Computed values

Calculations on Pd₃Zn₁₀ in Cm, No. 8 with r2SCAN yield a resistivity times mean free path along worst axis of 16.3 ×10⁻¹⁶ Ω m².

Calculations on PuReB2 in Pnma with r2SCAN yield a resistivity times mean free path along worst axis of 33.7 ×10⁻¹⁶ Ω m².

Calculations on Mg₄Pt₅Ga in P4/mmm, No. 123 with r2SCAN yield a resistivity times mean free path along worst axis of 15.7 ×10⁻¹⁶ Ω m².

With r2SCAN, we obtain for NiCu₇Zn₄ in P-1, No. 2 a resistivity times mean free path along worst axis of 9.08 ×10⁻¹⁶ Ω m².

With r2SCAN, we obtain for Ca₂HfPt₇P₃ in I-4m2, No. 119 a resistivity times mean free path along worst axis of 45.3 ×10⁻¹⁶ Ω m².

With r2SCAN, we obtain for W₂MoAl in P4₂/mmc, No. 131 a resistivity times mean free path along worst axis of 15.2 ×10⁻¹⁶ Ω m².

Calculations on MgCo₅Ga₄ in P4/mmm, No. 123 with r2SCAN yield a resistivity times mean free path along worst axis of 30.3 ×10⁻¹⁶ Ω m².

With r2SCAN, we obtain for WRhPt₃ in C2/c, No. 15 a resistivity times mean free path along worst axis of 19.4 ×10⁻¹⁶ Ω m².

With r2SCAN, we obtain for Y8P4S3 in C2/m a resistivity times mean free path along worst axis of 28.1 ×10⁻¹⁶ Ω m².

With r2SCAN, we obtain for Ni₂Cu₁₃ in P-1, No. 2 a resistivity times mean free path along worst axis of 9.12 ×10⁻¹⁶ Ω m².

With r2SCAN, we obtain for BaMgRuGa₂ in P4/mmm, No. 123 a resistivity times mean free path along worst axis of 32.5 ×10⁻¹⁶ Ω m².

Calculations on Y2ZnIn3 in P63/mmc with r2SCAN yield a resistivity times mean free path along worst axis of 22.2 ×10⁻¹⁶ Ω m².

Calculations on Zr₂Au₃ in P4/nmm, No. 129 with r2SCAN yield a resistivity times mean free path along worst axis of 85.4 ×10⁻¹⁶ Ω m² and a spin polarisation of current of -33 %.

Calculations on FeNb₄C₂S₄ in P2/m, No. 10 with r2SCAN yield a resistivity times mean free path along worst axis of 109 ×10⁻¹⁶ Ω m².

Calculations on Y₂NiAg in P4/mmm, No. 123 with r2SCAN yield a resistivity times mean free path along worst axis of 9.69 ×10⁻¹⁶ Ω m².

Calculations on La5Sn in Cmmm with r2SCAN yield a resistivity times mean free path along worst axis of 19.1 ×10⁻¹⁶ Ω m² and a spin polarisation of current of 1 %.